Computed values

With HSE, we obtain for Al$_6$C$_3$N$_2$ (R-3m) a unit cell volume (hexagonal axes, 33 atoms) of 356.1 Å³.
Calculations on Sc4FeCu3 (Pmmm) with PET-OMat-S (machine-learned potential) yield a unit cell volume of 133.2 Å³ and a number of formula units Z of 1.
Calculations on ordered Cd$_{0.5}$Zn$_{0.5}$S (R-3m) with GGA-PBE yield a unit cell volume (hexagonal axes, 12 atoms) of 223.9 Å³ and a volume per atom of 18.66 Å³.
Calculations on DyCuAl (P-62m) with PET-OMat-S (machine-learned potential) yield a unit cell volume (Z = 3) of 171.3 Å³.
With GGA-PBEsol, we obtain for Cd5SSeTe3 (Cm) a unit cell volume of 617.4 Å³, a number of formula units Z of 2 and a volume per atom of 30.87 Å³.
With r2SCAN+rVV10, we obtain for ordered Hf$_{0.5}$Zr$_{0.25}$Ti$_{0.25}$Se$_2$ (C2/m) a unit cell volume of 606.8 Å³ and a number of atoms in the cell of 24.
With r²SCAN, we obtain for Ti$_5$Fe$_4$Au (P4/mmm) a unit cell volume (Z = 1) of 135.2 Å³ and a volume per atom of 13.52 Å³.
Calculations on InGaP2 (P3m1) with GGA-PBEsol yield a unit cell volume of 90.60 Å³ and a number of formula units Z of 1.
Calculations on AuLi$_2$ (I4$_1$/amd) with r²SCAN yield a unit cell volume of 363.7 Å³ and a number of atoms in the cell of 24.
Calculations on CsAuPb$_2$ (Cmcm) with r²SCAN yield a unit cell volume (16 atoms) of 560.8 Å³ and a volume per atom of 35.05 Å³.
With vdW-DF2, we obtain for LaPd4AlIn (I-4m2) a unit cell volume of 286.6 Å³ and a number of formula units Z of 2.
Calculations on ScZrTi2P2 (I4mm) with r²SCAN yield a unit cell volume of 198.2 Å³ and a number of atoms in the cell of 12.
Calculations on Sn$_3$O$_2$F$_2$ (P-42$_1$c) with r²SCAN yield a unit cell volume (Z = 4) of 615.7 Å³.
With r²SCAN, we obtain for BaVO3 (P-3m1) a unit cell volume of 313.9 Å³ and a number of atoms in the cell of 25.
With GGA-PBEsol, we obtain for Pt$_3$Ga$_2$ (R-3) a unit cell volume (hexagonal axes) of 494.7 Å³, a number of formula units Z of 6 and a volume per atom of 16.49 Å³.
Calculations on Cs$_3$NbF$_8$ (I-42m) with r²SCAN yield a unit cell volume (Z = 2) of 464.2 Å³.